| Formula | Case | Functional | Longest Ru bond length in the first coordination shell [Å] | Average transverse strain [%] |
|---|---|---|---|---|
| double perovskite La2LiO6Ru | -1% uniaxial strain parallel to [100] | DFT (r2SCAN) | 1.959 | 0.379 |